{"formula": "GaB₃N₂Sb₂", "sg": "Imm2", "xc": "rev-vdW-DF2", "unit-cell volume (16 atoms) [Å³]": 267.1, "volume per atom [Å³]": 16.69}